{"compound": "Ta₄Nb₄Ru", "space_group": "#139", "method": "r²SCAN+rVV10", "conventional cell volume [Å³]": 310.1, "number of formula units Z": 2, "volume per atom [Å³]": 17.23}
{"compound": "AgMgInTe₃", "space_group": "#8", "method": "DFT (PBEsol)", "unit-cell volume (Z = 2) [Å³]": 398.2}
{"compound": "V₃NiIr₂", "space_group": "#12", "method": "r2SCAN meta-GGA", "unit-cell volume (Z = 2) [Å³]": 156.7}
{"compound": "TiWGe2", "space_group": "P4mm", "method": "r2SCAN meta-GGA", "unit-cell volume (Z = 1) [Å³]": 62.08}
{"compound": "Pd (palladium)", "method": "mBEEF", "unit cell volume [Å³]": 58.88, "number of atoms in the cell": 4, "volume per atom [Å³]": 14.72}
{"compound": "Mg₆CuGa", "space_group": "#139", "method": "DFT (PBEsol)", "conventional cell volume [Å³]": 313.1, "number of atoms in the cell": 16}
{"compound": "BAl₆P₆As", "space_group": "#160", "method": "HSE06 hybrid DFT", "unit-cell volume (hexagonal axes, Z = 3) [Å³]": 823.9}
{"compound": "Lu₂Se₃ (lutetium sesquiselenide)", "space_group": "#15", "method": "r2SCAN meta-GGA", "unit cell volume (20 atoms) [Å³]": 538.8}